LuNi4Cd intermetallic (#216)
functional: r2SCAN
states at the Fermi level: 0.67 per eV per atom

TaNb2Se2S4 (P3m1)
functional: r2SCAN+rVV10
states at the Fermi level: 0.45 per eV per atom

W2N3 (ditungsten trinitride) (#194)
functional: r2SCAN+rVV10
states at the Fermi level: 0.37 per eV per atom

CaAgGa4 (Cmcm)
functional: r2SCAN
states at the Fermi level: 0.24 per eV per atom

La2Mg5Ag3 intermetallic (#36)
functional: r2SCAN
states at the Fermi level: 0.68 per eV per atom

Sc3Pd (Immm)
functional: r2SCAN
states at the Fermi level: 1.09 per eV per atom

La2Au6Al3 (R-3c)
functional: r2SCAN
states at the Fermi level: 0.50 per eV per atom

Sc6Ru2Bi intermetallic (#71)
functional: r2SCAN
states at the Fermi level: 0.90 per eV per atom

Ti6AgSn intermetallic (#187)
functional: r2SCAN
states at the Fermi level: 0.59 per eV per atom

Sr2RhGa2 (C2/m)
functional: r2SCAN
states at the Fermi level: 0.54 per eV per atom

SrAu2As4 (strontium gold arsenide) (#70)
functional: r2SCAN+rVV10
states at the Fermi level: 0.025 per eV per atom

V5MoCr4 intermetallic (#123)
functional: r2SCAN
states at the Fermi level: 0.89 per eV per atom

Y4Ga3 intermetallic (#148)
functional: r2SCAN
states at the Fermi level: 0.65 per eV per atom

Sr3CaMn2FeO10 (#107)
functional: r2SCAN+U
states at the Fermi level: 0.12 per eV per atom

Hf4FeCo intermetallic (#97)
functional: r2SCAN
states at the Fermi level: 0.74 per eV per atom

YCo4As2 (yttrium cobalt arsenide) (#136)
functional: r2SCAN
states at the Fermi level: 0.62 per eV per atom